First-principles data

[r²SCAN] tetragonal HfAl2 [I41/amd, #141]: cell volume V (24 atoms) = 417.8 Å³
[r2SCAN+U+rVV10] Pb2MnO3 [Pmmn]: volume of the unit cell = 213.7 Å³, number of atoms in the cell = 12, volume per atom = 17.81 Å³
[r²SCAN] orthorhombic CaMn2GeN4 [Cmcm, #63]: volume of the unit cell (Z = 4) = 351.4 Å³
[r2SCAN+SOC] monoclinic Cs3RbAu2Sb2 [Pm, #6]: volume of the unit cell = 332.9 Å³, number of formula units Z = 1
[r2SCAN0] Tl4CdI6 [P4/mnc]: cell volume (22 atoms) = 851.0 Å³
[HSEsol] triclinic YbCu15ZnGa15Te32 [P1, #1]: cell volume V = 1750 Å³, number of atoms in the cell = 64, volume per atom = 27.35 Å³
[r2SCAN+rVV10+SOC] In3Al4Sb7 [R3m]: conventional cell volume (hexagonal axes) = 1319 Å³, number of atoms in the cell = 42
[BEEF-vdW] monoclinic CdHgSTe [Cm, #8]: cell volume V = 515.5 Å³, number of formula units Z = 4